DFT results

At the r2SCAN+rVV10 level, LuGeTe₃ (P3̄1m, #162) shows a smallest germanium–germanium separation d_min of 2.40 Å, a shortest Ge–Te bond length of 2.59 Å and a shortest Lu–Te bond length of 3.05 Å.